Calculated properties

| Compound | Space group | Functional | Result |
|---|---|---|---|
| Ba2 Mo1 O6 Sr1 | C2/m, No. 12 | r2SCAN | Fröhlich α (electrons) 3.07; electron-polaron binding energy Eb 191 meV; electron polaron effective mass 2.0 m_0; hole Fröhlich parameter αh 5.33; hole polaron binding energy 343 meV; ⟨ħω_LO⟩ 60 meV |
| LaAuOSe | Cmme | r2SCAN | Fröhlich α (electrons) 1.49; electron-polaron binding energy Eb 53 meV; electron polaron effective mass 1.2 m_0; hole Fröhlich parameter αh 0.994; hole polaron binding energy 35 meV; hole polaron effective mass 0.43 m_0 |
| Mg4B6O13 | I-43m | r2SCAN | Fröhlich α (electrons) 2.16; electron-polaron binding energy Eb 215 meV; electron polaron effective mass 0.95 m_0; hole Fröhlich parameter αh 7.10; ⟨ħω_LO⟩ 97 meV |
| Cu1 S2 Sc1 Sr1 Te1 | Cmcm, No. 63 | r2SCAN | Fröhlich α (electrons) 1.88; electron-polaron binding energy Eb 57 meV; electron polaron effective mass 1.5 m_0; hole Fröhlich parameter αh 1.42; hole polaron binding energy 43 meV; hole polaron effective mass 0.66 m_0 |
| α′-aluminum hydride | - | r2SCAN | Fröhlich α (electrons) 1.29; electron-polaron binding energy Eb 180 meV; electron polaron effective mass 0.73 m_0; hole Fröhlich parameter αh 1.87; hole polaron binding energy 262 meV; hole polaron effective mass 1.7 m_0 |
| H6 Li4 Os1 | R-3c, No. 167 | r2SCAN | Fröhlich α (electrons) 2.55; electron-polaron binding energy Eb 151 meV; electron polaron effective mass 1.5 m_0; hole Fröhlich parameter αh 6.42; ⟨ħω_LO⟩ 57 meV |
| AgScS2 | P-3m1 | r2SCAN | Fröhlich α (electrons) 1.25; electron-polaron binding energy Eb 38 meV; electron polaron effective mass 0.71 m_0; hole Fröhlich parameter αh 1.09; hole polaron binding energy 33 meV; hole polaron effective mass 0.58 m_0 |
| B8 barium oxide | - | r2SCAN | Fröhlich α (electrons) 2.44; electron-polaron binding energy Eb 127 meV; electron polaron effective mass 0.95 m_0; ⟨ħω_LO⟩ 50 meV |
| gamma-potassium carbonate | - | r2SCAN | Fröhlich α (electrons) 4.24; electron-polaron binding energy Eb 180 meV; electron polaron effective mass 1.7 m_0; hole Fröhlich parameter αh 14.9; ⟨ħω_LO⟩ 40 meV |
| Se1 Sr3 Te2 | P-3m1, No. 164 | r2SCAN+rVV10 and r2SCAN | Fröhlich α (electrons) 1.50; electron-polaron binding energy Eb 34 meV; electron polaron effective mass 0.50 m_0; hole Fröhlich parameter αh 1.76; hole polaron binding energy 40 meV; hole polaron effective mass 0.83 m_0 |
| As1 O4 Sb1 | P2₁/m, No. 11 | r2SCAN+rVV10 and r2SCAN | Fröhlich α (electrons) 3.25; electron-polaron binding energy Eb 183 meV; electron polaron effective mass 2.4 m_0; hole Fröhlich parameter αh 3.22; hole polaron binding energy 182 meV |
| Bi1 O2 Rb1 | C2/c, No. 15 | r2SCAN | Fröhlich α (electrons) 3.03; electron-polaron binding energy Eb 139 meV; electron polaron effective mass 1.8 m_0; hole Fröhlich parameter αh 4.55; hole polaron binding energy 204 meV; ⟨ħω_LO⟩ 43 meV |